Simulation summary

* MgAgIn2 (R-3m): r2SCAN resistivity × MFP, worst axis 15.8 ×10⁻¹⁶ Ω m²